Q: What does rVV10 give for ordered ReS₁.₅Se₀.₅ [#160]?
A: The density of states within about 0.4 eV of the Fermi level is 0.938 states/eV per atom.

Q: What does PBEsol give for S_O (site 1 of 4) in MgW₂O₆ [#31] (1 in 24)?
A: The density of states within about 0.4 eV of the Fermi level is 0.326 states/eV per atom.

Task: estimate the BEEF-vdW result for TaPd₉InGa [#139].
Answer: density of states within about 0.4 eV of the Fermi level 0.412 states/eV per atom

Q: What does r²SCAN give for V_Ni× (next to 6 Mn, 4 Ni and 2 Pt) in Mn₅PtNi₆ [#47] (24-atom cell) (remark: doubtful: it relaxed to a cell whose proportions differ from the given one's by over 8%)?
A: The density of states within about 0.4 eV of the Fermi level is 0.508 states/eV per atom, the spin polarisation near the Fermi level is -39.56 %, the net spin moment of the cell is 46.93 μB and the largest spin moment on one atom is 3.875 μB.

Task: estimate the PBEsol result for Cd substituting for Au in Ag3AuSe2 [R32] (1 in 4).
Answer: density of states within about 0.4 eV of the Fermi level 0.158 states/eV per atom

Q: What does PBEsol give for Hf₃Sc₃Ru₄Ga₂ [#139]?
A: The density of states within about 0.4 eV of the Fermi level is 0.335 states/eV per atom, the shear modulus (Hill average) is 77.24 GPa, the Young's modulus (Hill average) is 197.8 GPa, the highest zone-centre vibration of the computed cell is 286.2 cm⁻¹, the energy of mixing from Sc3Ru2Ga and Hf3Ru2Ga in the P4/mmm structure is -51.90 meV/atom and the Poisson's ratio (Hill average) is 0.280.

Q: What does HSE06 give for LiBC [#187]?
A: The density of states within about 0.4 eV of the Fermi level is 0.028 states/eV per atom, the shear modulus (Hill average) is 123.5 GPa, the Young's modulus (Hill average) is 294.9 GPa, the elastic constant C11 is 677.5 GPa, the elastic constant C12 is 102.2 GPa and the elastic constant C13 is -14.45 GPa.

Task: estimate the SOGGA11 result for Li_Cu (5-fold site) in Sr₂Cu₃InSn₄ [#115] (1 in 12).
Answer: density of states within about 0.4 eV of the Fermi level 0.331 states/eV per atom

Task: estimate the SOGGA result for MnFe₆Ge₆ [#191].
Answer: density of states within about 0.4 eV of the Fermi level 0.770 states/eV per atom, spin polarisation near the Fermi level -39.77 % and largest spin moment on one atom 3.674 μB

Task: estimate the PBEsol result for ordered Ta₀.₅Nb₀.₅Al₃ [#65].
Answer: density of states within about 0.4 eV of the Fermi level 0.173 states/eV per atom and energy relative to the P4/mmm order -0.183 meV/atom

Task: estimate the PBEsol result for Sr₄Cu₄Bi₃Sb [#44].
Answer: density of states within about 0.4 eV of the Fermi level 0.252 states/eV per atom, shear modulus (Hill average) 31.80 GPa, Young's modulus (Hill average) 78.31 GPa, highest zone-centre vibration of the computed cell 183.0 cm⁻¹, energy of mixing from SrCuBi and SrCuSb in the P63/mmc structure 1.748 meV/atom and Poisson's ratio (Hill average) 0.231

Task: estimate the PBEsol result for Sc_Nb in Cu3Au-type NbIr₃ (1 in 8).
Answer: density of states within about 0.4 eV of the Fermi level 0.496 states/eV per atom

Q: What does PBEsol give for Si₈Ge₃C₃Sn₂ [#6]?
A: The density of states within about 0.4 eV of the Fermi level is 0.146 states/eV per atom.

Task: estimate the r²SCAN result for a neutral N interstitial in Hf3CuZn8 [Cm] (36-atom cell).
Answer: density of states within about 0.4 eV of the Fermi level 0.484 states/eV per atom

Q: What does SOGGA give for Co substituting for Ir in D019 WIr3 [P63/mmc] (1 in 18)?
A: The density of states within about 0.4 eV of the Fermi level is 0.592 states/eV per atom.

Q: What does HSE06 give for MoWIr₆Ge₈ [#146] (at 16 GPa)?
A: The density of states within about 0.4 eV of the Fermi level is 0.365 states/eV per atom.

Task: estimate the r²SCAN+D3(BJ) result for Nb2W2S5Se3 [Pm].
Answer: density of states within about 0.4 eV of the Fermi level 0.473 states/eV per atom

Q: What does HSE06 give for LaTi₂PdRh [#42]?
A: The density of states within about 0.4 eV of the Fermi level is 0.693 states/eV per atom and the energy of mixing from LaTi2Rh2 and LaTi2Pd2 in the I4/mmm structure is -16.83 meV/atom.

Task: estimate the optB88-vdW result for Y₂Cu₂O₅ [#84].
Answer: density of states within about 0.4 eV of the Fermi level 0.340 states/eV per atom

Task: estimate the BEEF-vdW result for La₃Te₂S [#12].
Answer: density of states within about 0.4 eV of the Fermi level 0.828 states/eV per atom

Q: What does LDA give for YPt₂Cu [#123]?
A: The density of states within about 0.4 eV of the Fermi level is 0.169 states/eV per atom.

Q: What does r²SCAN give for Ca₈Ni₃Pt [#6] (-2.4% uniaxial strain along [001], other dimensions held)?
A: The density of states within about 0.4 eV of the Fermi level is 0.693 states/eV per atom, the energy relative to the unstrained cell is 2.744 meV/atom and the uniaxial stress, positive in tension is -1.187 GPa.

Task: estimate the r²SCAN+D3(BJ) result for V_Bi× (site 1 of 2) in InBi₄Te₇ [#164] (36-atom cell) (remark: doubtful: the average over energy may be far from the value at the Fermi level itself, and can even change the other way).
Answer: density of states within about 0.4 eV of the Fermi level 0.182 states/eV per atom

Q: What does vdW-DF give for Co₂Zn₂SnGe [#38] (1 + 1 superlattice)?
A: The density of states within about 0.4 eV of the Fermi level is 0.613 states/eV per atom.